First-principles data

Within r²SCAN, tetragonal ErPt2Si2 in P4/nmm is found to have a states at the Fermi level per eV per atom of its element (Er 5d) of 0.60, a states at the Fermi level per eV per atom of its element (Pt 5d) of 0.34 and a states at the Fermi level per eV per atom of its element (Si 3p) of 0.31. Within r²SCAN, perovskite CaNbO3 is found to have a phonon-limited resistivity at 300 K along the best direction in r2SCAN, with any correction for spin-orbit coupling of 20.77 μΩ cm. Within r²SCAN+rVV10, a (010) slab of orthorhombic Cs2MnSnTe4 in Fddd (terminated by 2 Te over Cs2MnSn) is found to have a surface energy of 0.27 J/m2. tetragonal Al3Cu12Ge in P4/mmm was studied in r²SCAN, where its shear modulus equals 53.2 GPa, its Young's modulus equals 143 GPa, its Poisson ratio equals 0.34, its density equals 7.83 g/cm³, its hydrostatic bulk modulus equals 150 GPa and its universal anisotropy index equals 2.6. Within r²SCAN+rVV10, Ca3Mg2Cu2Sb4 in P-3m1 (at 600 K) is found to have a median free path (heat carriers) of 11 nm, a median speed (heat carriers) of 2.3 km/s and a median lifetime (heat carriers) of 4.8 ps. monoclinic CuF6Zn2 in P21/c was studied in r²SCAN, where its elastic constant (C46) equals 5.1 GPa. Within r²SCAN's bands fitted to HSE06's (with spin-orbit coupling), ZnInGaTe4 in I-4 is found to have a band gap of the bands used, in HSE06 with spin-orbit coupling of 1.52 eV. Within r²SCAN+rVV10, P-3m1 Sc2C(10-10) on P2/c YTaO4(001) (remark: this method failed a lab check: work of separation) is found to have a work of separation of 1.54 J/m². Pb3Hg2S3Te2 in R3m was studied in MACE-MPA-0 (machine-learned potential), where its lowest optical phonon at the zone centre (negative if imaginary) equals -37.28 cm⁻¹. cubic CoF6K2 in Fm-3m was studied in TASK, where its largest spin moment on one atom equals 3.532 μB. Within GGA-PBEsol, hexagonal PdSnZr in P63mc is found to have a lowest optical phonon at the zone centre (negative if imaginary) of 87.80 cm⁻¹. hexagonal NTi2Zn in P63/mmc was studied in SOGGA (remark: without LO-TO splitting), where its top optical phonon equals 641 cm-1. Within r²SCAN, tetragonal CuY4Zn3 in P4/mmm is found to have a mean Bader charge (Y) of 1.49 e, a mean Bader charge (Cu) of -1.59 e and a mean Bader charge (Zn) of -1.46 e. amorphous C58Si42 at 2.608 g/cm³ was studied in r²SCAN+rVV10 (remark: a learned potential made the glass), where its electronic dielectric constant equals 8.73 and its static dielectric constant equals 14.4. Within r²SCAN, Sr2CaPd4In3 in P-4m2 is found to have a resistivity times mean free path along worst axis of 19.4 ×10⁻¹⁶ Ω m². tetragonal Ca2ORa2Sb2 in I4/mmm was studied in r²SCAN+rVV10, where its mean electron mass equals 0.24 m_e. monoclinic AsF6Na3 in P21/c was studied in r²SCAN, where its distance to the next valence band equals 0.00 eV. Within r²SCAN, a-Al2O3 with a crystalline Ta3NbN4 overlayer (remark: a learned potential made the glass; this method failed its lab check) is found to have an effective work function of 4.458 eV. monoclinic S3SeVZr in Pm was studied in r²SCAN (remark: doubtful: it includes the strain energy of another functional's geometry), where its energy of formation equals -1.30 eV/atom. monoclinic Ga4O8Sn in C2/m was studied in r²SCAN, where its volume equals 11.6 Å³/atom. monoclinic NiS2 in P21/c was studied in r²SCAN+rVV10, where its interband onset equals 0.77 eV, its sunlight absorbed by an opaque piece equals 61 %, its daylight through a 10 nm film equals 37 %, its width of hyperbolic range equals 0.00 eV and its mean interband ε2 from 800 to 2500 nm equals 7.3. Within r²SCAN, orthorhombic Co5P2Sc in Immm is found to have an electrons per atom (filled shells, Sc 3d) of 2.0, a band centre from the Fermi level (filled shells, Sc 3d) of -2.51 eV, an electrons per atom (filled shells, Co 3d) of 7.9, a band centre from the Fermi level (filled shells, Co 3d) of -2.28 eV, an electrons per atom (filled shells, P 3p) of 3.8 and a band centre from the Fermi level (filled shells, P 3p) of -5.58 eV. tetragonal AgNSc2Y in P4/mmm was studied in r²SCAN, where its colour CIELAB (L*) equals 71, its colour CIELAB (a*) equals -3, its colour CIELAB (b*) equals 1 and its colour CIELAB (C*) equals 3. Electrons in B-type O3Y2 was studied in r²SCAN + SOC, where its Seebeck coefficient at 900 K (doping 1e+18 per cm³) equals -691 μV/K, its Seebeck coefficient at 900 K (doping 1e+19 per cm³) equals -493 μV/K, its Seebeck coefficient at 900 K (doping 1e+20 per cm³) equals -299 μV/K and its Seebeck coefficient at 900 K (doping 1e+21 per cm³) equals -131 μV/K.